Simulation summary

| crystal | space group | system | method | remark | result |
|---|---|---|---|---|---|
| Ni3Pt4B2 | C2/m | - | DFT (r2SCAN) | - | E_above_hull 110 meV atom⁻¹; cohesive energy (E<sub>coh</sub>) 5.58 eV atom⁻¹; total density of states (TDOS) at E<sub>F</sub> 0.51 per eV per atom; bare Sommerfeld coefficient 10.80 mJ/(mol K²); volumetric mass density 15.22 g/cm3; energy of formation including the spin-orbit interaction -0.120 eV atom⁻¹ |
| Au3Zn2Ga2 | C2/m | - | DFT (r2SCAN) | - | E_above_hull 59 meV atom⁻¹; cohesive energy (E<sub>coh</sub>) 2.87 eV atom⁻¹; total density of states (TDOS) at E<sub>F</sub> 0.30 per eV per atom; bare Sommerfeld coefficient 4.90 mJ/(mol K²); volumetric mass density 11.85 g/cm3; energy of formation including the spin-orbit interaction -0.185 eV atom⁻¹ |
| Na<sub>14</sub>Ba<sub>14</sub>CaN<sub>6</sub> | Fm-3m | - | DFT (r2SCAN) | - | E_above_hull 0.0 meV atom⁻¹; cohesive energy (E<sub>coh</sub>) 2.49 eV atom⁻¹; total density of states (TDOS) at E<sub>F</sub> 0.53 per eV per atom; bare Sommerfeld coefficient 43.8 mJ/(mol K²); volumetric mass density 2.71 g/cm3 |
| Sr<sub>6</sub>Bi<sub>3</sub>O<sub>2</sub> | I4/mmm | - | r2SCAN+rVV10 | - | E_above_hull 71 meV atom⁻¹; cohesive energy (E<sub>coh</sub>) 4.05 eV atom⁻¹; total density of states (TDOS) at E<sub>F</sub> 0.47 per eV per atom; bare Sommerfeld coefficient 12.2 mJ/(mol K²); volumetric mass density 5.83 g/cm3; energy of formation including the spin-orbit interaction -1.788 eV atom⁻¹ |
| Tl<sub>2</sub>PuSnS<sub>4</sub> | P2/m | - | r2SCAN+rVV10 | - | E_above_hull 44 meV atom⁻¹; cohesive energy (E<sub>coh</sub>) 4.00 eV atom⁻¹; total density of states (TDOS) at E<sub>F</sub> 0.23 per eV per atom; bare Sommerfeld coefficient 4.32 mJ/(mol K²); volumetric mass density 7.11 g/cm3; energy of formation including the spin-orbit interaction -0.941 eV atom⁻¹ |
| BaLaCuSe<sub>2</sub>S | Cmcm | - | r2SCAN+rVV10 | - | vibrational contribution to the entropy at 50 K 34.8 J/(mol K); vibrational contribution to the entropy at 100 K 95.4 J/(mol K); vibrational contribution to the entropy at 200 K 182.4 J/(mol K); vibrational contribution to the entropy at 298 K 238.8 J/(mol K); vibrational contribution to the entropy at 600 K 341.4 J/(mol K); vibrational contribution to the entropy at 1000 K 417.0 J/(mol K) |
| YFeGe<sub>2</sub> | R-3m | (11-20)-oriented surface, 8.0 Å slab | PBEsol+DMFT | not the ground state | electronic specific-heat coefficient γ 38.628 mJ/(mol K²) |
| SrNi<sub>3</sub>B | Imma | - | DFT (r2SCAN) | - | E_above_hull 28 meV atom⁻¹; cohesive energy (E<sub>coh</sub>) 4.60 eV atom⁻¹; total density of states (TDOS) at E<sub>F</sub> 0.39 per eV per atom; bare Sommerfeld coefficient 4.55 mJ/(mol K²); volumetric mass density 6.22 g/cm3 |
| MgFePd14 | P4/mmm | - | DFT (r2SCAN) | - | E_above_hull 16 meV atom⁻¹; cohesive energy (E<sub>coh</sub>) 4.16 eV atom⁻¹; total density of states (TDOS) at E<sub>F</sub> 0.95 per eV per atom; bare Sommerfeld coefficient 35.7 mJ/(mol K²); volumetric mass density 10.98 g/cm3 |
| B2 PdIn | - | - | PET-OMAD-S (machine-learned potential) | - | average linear CTE at 300 K 18.28 ppm/°C; Grüneisen constant γ at 300 K 2.942; isobaric heat capacity at 300 K 50.98 J/(mol K); S_298.15 86.62 J/(mol K) |
| MnCoAs | F-43m | - | r2SCAN, quasi-harmonic to first order, at constant pressure, with the electrons' part, if any | - | r2SCAN isobaric heat capacity at 300 K 71.7 J/(mol K) |
| Ta<sub>2</sub>WVSe<sub>8</sub> | P3m1 | - | PBEsol+DMFT | - | electronic specific-heat coefficient γ 30.42 mJ/(mol K²) |